DFT results

Q: What does r2SCAN+rVV10 give for a-Si0.56La0.36Al0.08O1.78 (remark: a learned potential made the glass; this method failed its lab check; its conductivities tend to be low)?
A: The k_AF (T = 300 K) is 0.651 W m⁻¹ K⁻¹ and the coefficient of thermal diffusivity at 300 K is 0.329 mm²/s.